| Crystal | Symmetry | Functional | Result |
|---|---|---|---|
| orthorhombic Sc<sub>4</sub>GeSiC | Cmcm, no. 63 | r²SCAN | interband imaginary permittivity ε″ at 0.5 eV 21; interband imaginary permittivity ε″ at 0.75 eV 25; interband imaginary permittivity ε″ at 1 eV 18; interband imaginary permittivity ε″ at 1.25 eV 16; interband imaginary permittivity ε″ at 1.5 eV 17; interband imaginary permittivity ε″ at 2 eV 19 |
| monoclinic Pd<sub>3</sub>PtZn | C2/c, no. 15 | r²SCAN | interband imaginary permittivity ε″ at 3 eV 12; interband imaginary permittivity ε″ at 5 eV 5.5 |
| NiCuAuZn | F-43m | r²SCAN | interband imaginary permittivity ε″ at 0.5 eV 18; interband imaginary permittivity ε″ at 0.75 eV 5.4; interband imaginary permittivity ε″ at 1 eV 14; interband imaginary permittivity ε″ at 1.25 eV 15; interband imaginary permittivity ε″ at 1.5 eV 11; interband imaginary permittivity ε″ at 2 eV 17 |
| Sr3ScV2O9 | P-3m1 | r2SCAN+U | interband imaginary permittivity ε″ at 0.5 eV 7.8; interband imaginary permittivity ε″ at 0.75 eV 2.5; interband imaginary permittivity ε″ at 1 eV 1.1; interband imaginary permittivity ε″ at 1.25 eV 0.23; interband imaginary permittivity ε″ at 1.5 eV 0.01; interband imaginary permittivity ε″ at 2 eV 0.03 |
| monoclinic CaNiSi | P2<sub>1</sub>/c, no. 14 | r²SCAN | interband imaginary permittivity ε″ at 0.5 eV 32; interband imaginary permittivity ε″ at 0.75 eV 39; interband imaginary permittivity ε″ at 1 eV 39; interband imaginary permittivity ε″ at 1.25 eV 28; interband imaginary permittivity ε″ at 1.5 eV 23; interband imaginary permittivity ε″ at 2 eV 17 |
| hexagonal Ti<sub>6</sub>GeSb<sub>2</sub> | P-62m, no. 189 | r²SCAN | interband imaginary permittivity ε″ at 3 eV 14; interband imaginary permittivity ε″ at 5 eV 11 |
| orthorhombic AgTeBr<sub>4</sub> | Cccm, no. 66 | r2SCAN+rVV10 | interband imaginary permittivity ε″ at 3 eV 2.5; interband imaginary permittivity ε″ at 5 eV 2.6 |
| La4Pt2In5 | P2/m | r²SCAN | interband imaginary permittivity ε″ at 0.5 eV 83; interband imaginary permittivity ε″ at 0.75 eV 53; interband imaginary permittivity ε″ at 1 eV 37; interband imaginary permittivity ε″ at 1.25 eV 27; interband imaginary permittivity ε″ at 1.5 eV 22; interband imaginary permittivity ε″ at 2 eV 14 |
| orthorhombic Ba<sub>2</sub>PdGe<sub>3</sub> | Fmmm, no. 69 | r²SCAN | interband imaginary permittivity ε″ at 0.5 eV 33; interband imaginary permittivity ε″ at 0.75 eV 25; interband imaginary permittivity ε″ at 1 eV 19; interband imaginary permittivity ε″ at 1.25 eV 16; interband imaginary permittivity ε″ at 1.5 eV 12; interband imaginary permittivity ε″ at 2 eV 8.8 |
| LaMgNiAl | Amm2 | r²SCAN | interband imaginary permittivity ε″ at 0.5 eV 51; interband imaginary permittivity ε″ at 0.75 eV 40; interband imaginary permittivity ε″ at 1 eV 32; interband imaginary permittivity ε″ at 1.25 eV 30; interband imaginary permittivity ε″ at 1.5 eV 28; interband imaginary permittivity ε″ at 2 eV 25 |
| Ca2Mg3Ga | R-3m | r²SCAN | interband imaginary permittivity ε″ at 0.5 eV 94; interband imaginary permittivity ε″ at 0.75 eV 51; interband imaginary permittivity ε″ at 1 eV 34; interband imaginary permittivity ε″ at 1.25 eV 20; interband imaginary permittivity ε″ at 1.5 eV 17; interband imaginary permittivity ε″ at 2 eV 10 |
| monoclinic Ag<sub>6</sub>ZnAl<sub>5</sub> | C2/m, no. 12 | r²SCAN | interband imaginary permittivity ε″ at 0.5 eV 76; interband imaginary permittivity ε″ at 0.75 eV 58; interband imaginary permittivity ε″ at 1 eV 40; interband imaginary permittivity ε″ at 1.25 eV 30; interband imaginary permittivity ε″ at 1.5 eV 22; interband imaginary permittivity ε″ at 2 eV 19 |
| Sc2RhIn8 | P4/mmm | r²SCAN | interband imaginary permittivity ε″ at 3 eV 15; interband imaginary permittivity ε″ at 5 eV 7.9 |
| Mg3RhIr2In3 | P-62m | r²SCAN | interband imaginary permittivity ε″ at 3 eV 11; interband imaginary permittivity ε″ at 5 eV 7.0 |
| cubic FeCo<sub>3</sub> | Pm-3m, no. 221 | r²SCAN | interband imaginary permittivity ε″ at 0.5 eV 29; interband imaginary permittivity ε″ at 0.75 eV 35; interband imaginary permittivity ε″ at 1 eV 32; interband imaginary permittivity ε″ at 1.25 eV 26; interband imaginary permittivity ε″ at 1.5 eV 25; interband imaginary permittivity ε″ at 2 eV 21 |
| monoclinic CaIn<sub>3</sub>Ga | C2/m, no. 12 | r²SCAN | interband imaginary permittivity ε″ at 3 eV 12; interband imaginary permittivity ε″ at 5 eV 2.8 |
| monoclinic Pd<sub>4</sub>AgAu<sub>3</sub> | P2/m, no. 10 | r²SCAN | interband imaginary permittivity ε″ at 0.5 eV 69; interband imaginary permittivity ε″ at 0.75 eV 49; interband imaginary permittivity ε″ at 1 eV 36; interband imaginary permittivity ε″ at 1.25 eV 28; interband imaginary permittivity ε″ at 1.5 eV 24; interband imaginary permittivity ε″ at 2 eV 17 |
| orthorhombic Ta<sub>3</sub>C | Pmmn, no. 59 | r²SCAN | interband imaginary permittivity ε″ at 3 eV 17; interband imaginary permittivity ε″ at 5 eV 13 |
| AgTe5 | Cm | r2SCAN+rVV10 | interband imaginary permittivity ε″ at 0.5 eV 28; interband imaginary permittivity ε″ at 0.75 eV 15; interband imaginary permittivity ε″ at 1 eV 7.0; interband imaginary permittivity ε″ at 1.25 eV 7.5; interband imaginary permittivity ε″ at 1.5 eV 11; interband imaginary permittivity ε″ at 2 eV 20 |
| Y3Ir2PdAl3 | P-62m | r²SCAN | interband imaginary permittivity ε″ at 0.5 eV 76; interband imaginary permittivity ε″ at 0.75 eV 48; interband imaginary permittivity ε″ at 1 eV 43; interband imaginary permittivity ε″ at 1.25 eV 24; interband imaginary permittivity ε″ at 1.5 eV 21; interband imaginary permittivity ε″ at 2 eV 12 |
| tetragonal Sc<sub>3</sub>Ru<sub>2</sub>Ag | P4/mmm, no. 123 | r²SCAN | interband imaginary permittivity ε″ at 3 eV 12; interband imaginary permittivity ε″ at 5 eV 10 |
| tetragonal Ca<sub>4</sub>Zn | I4/mmm, no. 139 | r²SCAN | interband imaginary permittivity ε″ at 3 eV 2.8; interband imaginary permittivity ε″ at 5 eV 2.9 |
| tetragonal CaAu<sub>3</sub>Si | P4/nmm, no. 129 | r²SCAN | interband imaginary permittivity ε″ at 0.5 eV 29; interband imaginary permittivity ε″ at 0.75 eV 24; interband imaginary permittivity ε″ at 1 eV 27; interband imaginary permittivity ε″ at 1.25 eV 21; interband imaginary permittivity ε″ at 1.5 eV 20; interband imaginary permittivity ε″ at 2 eV 12 |
| BaScZn4 | P6/mmm | r²SCAN | interband imaginary permittivity ε″ at 3 eV 11; interband imaginary permittivity ε″ at 5 eV 6.8 |